Simulation summary

[PET-OMAD-S (machine-learned potential)] C3NbTa2 [#164]: volume of the unit cell (Z = 1) = 65.85 Å³
[MACE-MPA-0 (machine-learned potential)] TaAgAl [Imma]: volume of the unit cell (Z = 4) = 197.2 Å³, volume per atom = 16.43 Å³
[PET-MAD-S 1.6 (machine-learned potential)] SbSc2 [#129]: volume of the unit cell = 139.8 Å³, number of atoms in the cell = 6
[DFT-r2SCAN] LiO4ScTi [#26]: volume of the unit cell = 149.9 Å³, number of formula units Z = 2, volume per atom = 10.71 Å³
[rVV10] zircon-type NdO4V: volume of the unit cell = 357.4 Å³, number of formula units Z = 4, volume per atom = 14.89 Å³
[r2SCAN+rVV10] Ba2LiScSi2 [#115]: volume of the unit cell = 166.9 Å³, number of atoms in the cell = 6
[DFT-r2SCAN] Al3As4Ga [#221]: volume of the unit cell = 147.4 Å³, number of formula units Z = 1
[DFT-PBE] ZnTe [F-43m]: volume of the unit cell (Z = 4) = 236.0 Å³